{"compound": "WMo₂VS₈", "space_group": "No. 156", "method": "PBE+D3(BJ)", "conventional cell volume [Å³]": 205.1, "number of atoms in the cell": 12}
{"compound": "NbPd2Au6", "space_group": "C2/m", "method": "r²SCAN", "conventional cell volume [Å³]": 304.0, "number of atoms in the cell": 18, "volume per atom [Å³]": 16.89}
{"compound": "Li₂PbGeS₄", "space_group": "No. 121", "method": "rev-vdW-DF2", "conventional cell volume [Å³]": 333.3, "number of atoms in the cell": 16, "volume per atom [Å³]": 20.83}
{"compound": "Bi₂RuVO₆", "space_group": "No. 123", "method": "PBEsol", "conventional cell volume (10 atoms) [Å³]": 117.8}
{"compound": "BaAl₂ZrO₆", "space_group": "No. 123", "method": "PBE", "conventional cell volume [Å³]": 107.2, "number of formula units Z": 1}
{"compound": "SnO₂", "space_group": "No. 137", "method": "PBE", "conventional cell volume [Å³]": 70.97, "number of formula units Z": 2}
{"compound": "SiAsS", "space_group": "No. 2", "method": "r2SCANh", "conventional cell volume [Å³]": 148.3, "number of formula units Z": 2}
{"compound": "ZnAlSbTe", "space_group": "No. 29", "method": "r²SCAN", "conventional cell volume [Å³]": 464.3, "number of formula units Z": 4, "volume per atom [Å³]": 29.02}
{"compound": "BiTaC₂", "space_group": "No. 186", "method": "PBE+D3(BJ)", "conventional cell volume [Å³]": 145.8, "number of atoms in the cell": 8, "volume per atom [Å³]": 18.23}
{"compound": "Ga₄In₂As₅Sb", "space_group": "No. 156", "method": "PBEsol", "conventional cell volume (12 atoms) [Å³]": 305.1}
{"compound": "Cr5Tl7O12", "space_group": "C2/m", "method": "PBE+U", "conventional cell volume [Å³]": 777.6, "number of formula units Z": 2}
{"compound": "Na₃Fe₄O₈", "space_group": "No. 166", "method": "r²SCAN", "conventional cell volume (hexagonal axes, Z = 3) [Å³]": 498.2, "volume per atom [Å³]": 11.07}
{"compound": "Cs2CuNbS4", "space_group": "Fddd", "method": "r2SCAN+rVV10", "conventional cell volume [Å³]": 1924, "number of formula units Z": 8}
{"compound": "GaSb", "method": "PET-OMat-S (machine-learned potential)", "conventional cell volume [Å³]": 240.1, "number of formula units Z": 4}
{"compound": "ScYO₃", "space_group": "No. 156", "method": "MS2", "conventional cell volume [Å³]": 61.53, "number of atoms in the cell": 5}
{"compound": "CoNiSi₄", "space_group": "No. 166", "method": "WC", "conventional cell volume (hexagonal axes) [Å³]": 230.8, "number of formula units Z": 3, "volume per atom [Å³]": 12.82}
{"compound": "Ca₄Bi₂Se", "space_group": "No. 122", "method": "r2SCAN+rVV10", "conventional cell volume [Å³]": 829.9, "number of formula units Z": 4, "volume per atom [Å³]": 29.64}
{"compound": "SbTe", "space_group": "No. 164", "method": "PBE+D3(BJ)", "conventional cell volume [Å³]": 372.8, "number of atoms in the cell": 12}
{"compound": "CrB-type NbB", "method": "r2SCAN+rVV10", "conventional cell volume [Å³]": 90.88, "number of atoms in the cell": 8, "volume per atom [Å³]": 11.36}
{"compound": "Mg₄Cd₅HgTe₁₀", "space_group": "No. 21", "method": "r²SCAN", "conventional cell volume (40 atoms) [Å³]": 1387, "volume per atom [Å³]": 34.68}
{"compound": "KGaGe", "space_group": "No. 194", "method": "WC", "conventional cell volume [Å³]": 166.8, "number of atoms in the cell": 6}
{"compound": "B2 TiZn", "space_group": "No. 221", "method": "r²SCAN", "conventional cell volume (2 atoms) [Å³]": 30.42}
{"compound": "NbV₆Ge₆", "space_group": "No. 191", "method": "r²SCAN", "conventional cell volume (Z = 1) [Å³]": 192.9, "volume per atom [Å³]": 14.84}
{"compound": "Cs₄Sn₄BrCl₁₁", "space_group": "No. 6", "method": "rev-vdW-DF2", "conventional cell volume (20 atoms) [Å³]": 661.2}